r²SCAN+rVV10 predicts that amorphous H35Si30N25O10 at 2.206 g/cm³ (remark: a learned potential made the glass; this method failed its lab check; its conductivities tend to be low) has an Allen–Feldman (AF) thermal conductivity at room temperature of 0.712 W/m·K and a thermal diffusivity α at room temperature of 0.378 mm²/s.
r²SCAN+U gives Ca2FeWO6 [P-1] a computed Eg (direct) of 1.66 eV and a computed band-gap energy (incl. SOC) of 1.55 eV.
r²SCAN predicts that SrSiH [R-3m] has an EFG tensor eigenvalue Vzz for H of -0.01 ×10²¹ V/m².
r²SCAN+U predicts that MnFe(BO3)2 [P-1] has a computed logarithmic volume derivative of the minimum direct bandgap of 1.88 eV, a logarithmic volume derivative of the magnetic moment of 0.27 and an incompressibility K of 168 GPa.
r²SCAN predicts that Ca3Ni2Sn3 [C2/m] has a Ca-3d N(EF) per eV per Ca atom of 0.29, a Ni-3d N(EF) per eV per Ni atom of 0.62, a Sn-5s N(EF) per eV per Sn atom of 0.050 and a Sn-5p N(EF) per eV per Sn atom of 0.60.
r²SCAN+rVV10 gives YTa6Cl18 [R-3] an average volume of yttrium atoms by Bader partitioning of 14.0 Å3, an average volume of tantalum atoms by Bader partitioning of 13.6 Å3 and an average volume of chlorine atoms by Bader partitioning of 27.3 Å3.
r²SCAN+rVV10 with HSE06 band edges predicts that Zr(Bi) in BiI3 [P-31m] has an unpaired electron number in the q = +1 state of 0.00, an unpaired electron number in the q = 0 state of 1, an unpaired electron number in the q = -1 state of 0.00 and an unpaired electron number in the q = -3 state of 2.
r²SCAN predicts that Y2MgIr4Ga3 [P-4m2] has a 4p orbital population per Ga atom (occupied states) of 2.4 and a centroid of the occupied Ga 4p PDOS (EF = 0) of -3.47 eV.
r²SCAN gives Ni4AlSi [Pmc21] a ρ × λ (worst axis) of 30.2 ×10⁻¹⁶ Ω m².
r²SCAN+U+rVV10 gives NiO2F [P-1] a shear modulus μ of 30.3 GPa, an elastic modulus (E) of 73.7 GPa, a Poisson's coefficient ν of 0.22, a density of 3.98 g/cc, an incompressibility K of 26.1 GPa and a universal anisotropy index A^U of 5.7.
r²SCAN predicts that SrMgGe [Pnma] has a formation enthalpy of -0.63 eV/atom.
r²SCAN + spin-orbit coupling gives p-type carriers in SiC [P63mc] an absolute Seebeck coefficient S(T = 900 K) at doping level N = 1e+18 cm⁻³ of 741 μV/K.